Calculated properties

According to PBEsol, AgCu2Al4 in No. 166 has a bulk modulus of 96 GPa. According to r2SCAN, Zr3Al2SiN in No. 227 has a bulk modulus of 150 GPa. At the LDA level, AlPS2Se2 in C2 shows a bulk modulus of 29 GPa. According to r2SCAN+rVV10, BiAlS3 in P21/c has a bulk modulus of 28 GPa. At the r2SCAN level, Sc2CoZn in No. 63 shows a bulk modulus of 87 GPa. At the r2SCAN level, YAgSb2 in No. 129 shows a bulk modulus of 70 GPa. At the r2SCAN level, CaZrIr4Si4 in P4/mmm shows a bulk modulus of 187 GPa. According to r2SCAN, Y5MgAl4 in P4/mmm has a bulk modulus of 61 GPa. At the r2SCAN level, LaAuGa6 in No. 123 shows a bulk modulus of 83 GPa. At the r2SCAN level, PtB in No. 164 shows a bulk modulus of 212 GPa. According to PET-MAD-S 1.6 (machine-learned potential), HfNbP in No. 189 has a bulk modulus of 168 GPa. At the r2SCAN level, Cu4PbP10 in No. 160 shows a bulk modulus of 79 GPa. According to PET-OMat-S (machine-learned potential), PtCuGa4 in No. 123 has a bulk modulus of 84 GPa. According to r2SCAN+rVV10, Sr2CaPd3Sb4 in No. 115 has a bulk modulus of 70 GPa. According to r2SCAN, TiCr2Co9 in R3m has a bulk modulus of 170 GPa. According to r2SCAN, LaCuZnP2 in No. 156 has a bulk modulus of 90 GPa.